Calculated properties

GeHf4Zn (space group P4/mcc, no. 124) / DFT-r2SCAN / average volume of hafnium atoms by Bader partitioning: 18.7 Å³ / average volume of zinc atoms by Bader partitioning: 19.6 Å³ / average volume of germanium atoms by Bader partitioning: 21.4 Å³
CaHPO4 (space group P1), holes / r2SCAN+SOC (remark: The holes are so heavy that they may hop rather than move in bands, which the calculation assumes) / Seebeck coefficient α for a doping density of 1e+18/cm³ at 300 K: 751 μV K⁻¹ / Seebeck coefficient α for a doping density of 1e+19/cm³ at 300 K: 553 μV K⁻¹ / Seebeck coefficient α for a doping density of 1e+20/cm³ at 300 K: 354 μV K⁻¹ / Seebeck coefficient α for a doping density of 1e+21/cm³ at 300 K: 148 μV K⁻¹
Th(111) (Fm-3m)/ZrRu(111) (Pm-3m) interface / r2SCAN+rVV10 / work of separation: 3.93 J/m2 / minimum interfacial distance: 2.60 angstrom / work function difference (Th minus ZrRu): -0.52 eV
GeO5SbY (space group Pbca, no. 61) / DFT-HSE06 / calculated band-gap energy: 4.49 eV
La2Pt3Si4Zn (space group P-4m2, no. 115) / DFT-r2SCAN / lightness in the CIE L*a*b* color space: 72 / redness (a*): -2 / CIE 1976 b* coordinate: 0.00 / metric chroma C*ab: 2
Nb5Ta2V (space group I4/mmm, no. 139) / DFT-r2SCAN / Bader partial charge averaged over Ta sites: -0.15 e / Bader partial charge averaged over Nb sites: 0.01 e / Bader partial charge averaged over V sites: 0.25 e
Ca5O6V (space group C2/m, no. 12) / r2SCAN+U / hole effective mass mh* at 9° from the (100) normal: 8.0 m_e / hole effective mass at 9° from the c axis: 17 m_e / b-axis hole effective mass: 19 m_e
AlAs3Ga3P (space group R3m, no. 160), +1.2% biaxial strain in the (11-20) plane / PET-OMAD-S (machine-learned potential) / lowest optical phonon frequency at Γ (imaginary shown as negative): 46.95 cm^-1
In2S4Zn (space group P-42m, no. 111) / r2SCAN shifted to the HSE06 gap / calculated absorption threshold measured from the band-gap energy: 0.04 eV / photon energy hν at the 10 per micron onset of direct absorption: 3.64 eV / α at 589 nm (direct transitions only): 0.00 per μm / ideal solar cell efficiency for a 0.5 μm thick absorber with direct absorption only: 10.9 %
Ag4Al3Mg (space group C2/m, no. 12) / DFT-r2SCAN / magnesium electric field gradient (Vzz): 1.25 ×10²¹ V/m² / EFG asymmetry (Mg): 0.81 / Mg NQCC (absolute value): 6.01 MHz / highest-frequency Mg NQR line: 1.64 MHz
CoNi2 (space group C2/m, no. 12) / DFT-r2SCAN / cobalt site moment: 1.96 Bohr magnetons
Ni2RhS4 (space group Imma, no. 74) / DFT-r2SCAN / average volume of nickel atoms by Bader partitioning: 11.0 Å³ / average volume of rhodium atoms by Bader partitioning: 13.3 Å³ / average volume of sulfur atoms by Bader partitioning: 18.3 Å³
BiCaMn2O6 (space group Pmn21, no. 31) / r2SCAN+U / DOS(EF): 0.16 per eV per atom
BiGaO2S (space group P4mm, no. 99) / DFT-r2SCAN / a-axis lattice constant: 3.786 angstrom / unit cell dimension c: 5.649 angstrom
Ba3Ag2Sn9 (space group Immm), 119Sn Mössbauer spectrum / DFT-r2SCAN / mean IS (vs. CaSnO3 or SnO2): 2.41 mm/s
Hf2Mo (space group I4/mmm, no. 139), on the lattice of Ti2Mo / DFT-r2SCAN / mean nearest-neighbour (NN) spacing: 2.709 angstrom / average nearest-neighbor distance at the 14-coordinate Hf site: 2.971 angstrom
NaScO2(10-11) (R-3m)/YCuS2(100) (Pnma) interface, fit 2 / r2SCAN+rVV10 / work of separation: 0.847 J/m2 / minimum interfacial distance: 2.19 angstrom / interface dipole Δ: -2.35 eV
15R-SZn (01-12) surface, outermost layer half a plane of Zn, subsurface S, Zn, S and Zn, from the bulk band edges / DFT-HSE06 / surface ionisation energy: 6.98 eV; vs expt.: SZn (phase not stated): surface ionisation energy = 7.5 eV (photothreshold)
Al2AuBaSi (space group I4mm, no. 107) / DFT-r2SCAN / reflectance dip wavelength: 740 nm / reflectance R(λ_dip): 42 %
B2BaMgO5 (space group C2, no. 5) / DFT-r2SCAN / NN B–O separation: 1.36 angstrom / NN Mg–O separation: 1.95 angstrom / NN Ba–O separation: 2.71 angstrom
CsO2PS (space group P-1, no. 2) / r2SCAN+rVV10 / n(S 3p) per atom summed over filled states: 4.7 / occupied S 3p band center relative to the valence band maximum: -1.06 eV
HfRh4 (space group I4/m, no. 87) / DFT-r2SCAN / real permittivity ε′ at 633 nm: -15 / ε″(633 nm): 45
B4Mn (space group P21/c, no. 14) / PBE+D3 / Mn spin moment: 0.00 Bohr magnetons
Hg2O2Rb (space group P-1, no. 2) / DFT-r2SCAN / calculated band-gap energy: 1.81 eV
Bi7CrGa16S32 (space group I4, no. 79) / DFT-r2SCAN (remark: with spin-orbit coupling) / E_compound − E_competing phases: 21 meV/atom
CuN2P (space group I-42d, no. 122), tellurium-on-copper substitution (TeCu), 1 in 8 / PBE0 / calculated max. energy gap near EF: 1.685 eV / calculated gap between the highest occupied and lowest unoccupied levels: 1.685 eV / total magnetization of the cell: 1 Bohr magnetons / largest local spin magnetic moment μ_spin: 0.199 Bohr magnetons
Ac3HoK4S8 (space group R-3m, no. 166) / r2SCAN+rVV10 / average volume per atom: 29.3 Å³ per atom
HfSe3TeV (space group P3m1, no. 156), on the lattice of HfTaSe3Te / DFT-HSE06 / net spin moment: 0.24 μB/atom
ScPtCu2 (space group Pmmn) / DFT-r2SCAN / C44: 59.2 GPa / C55: 27.3 GPa / C66: 37.0 GPa
LuTl3 (space group Pm-3m, no. 221) / DFT-r2SCAN / modulus of rigidity (G): 12.9 GPa / Young modulus: 35.9 GPa / Poisson's coefficient ν: 0.39 / mass per unit volume: 12.7 g cm⁻³ / bulk modulus of elasticity: 54.4 GPa / universal elastic anisotropy index: 0.86
As2BaO8Si (space group C2/m, no. 12), electron carriers / HSE06+SOC / peak τ-scaled power factor σS²/τ at 300 K: 2.8 ×10¹⁰ W/(m K² s) / peak τ-scaled power factor σS²/τ at 600 K: 7.8 ×10¹⁰ W/(m K² s) / peak τ-scaled power factor σS²/τ at 900 K: 14 ×10¹⁰ W/(m K² s)
AgSe3ThTl (space group Cmcm, no. 63) / r2SCAN+rVV10 / thallium electric field gradient (Vzz): 3.84 ×10²¹ V/m² / EFG asymmetry (Tl): 0.32 / silver electric field gradient (Vzz): -3.90 ×10²¹ V/m² / EFG asymmetry (Ag): 0.09 / thorium electric field gradient (Vzz): 13.5 ×10²¹ V/m² / EFG asymmetry (Th): 0.87